Simulation summary

According to r2SCAN, LiSc2TaC2 in P63/mmc has a volume of the conventional unit cell of 191.9 Å³, a number of formula units Z of 2 and a volume per atom of 15.99 Å³.

According to r2SCAN, PbH₂ in Pnma has a unit cell volume of 201.9 Å³, a number of formula units Z of 4 and a volume per atom of 16.83 Å³.

According to r2SCAN, TaNb in Fd-3m has a conventional cell volume (16 atoms) of 288.8 Å³ and a volume per atom of 18.05 Å³.

At the MACE-MPA-0 (machine-learned potential) level, MoWAl in Fmm2 shows a cell volume of 554.5 Å³ and a number of atoms in the cell of 36.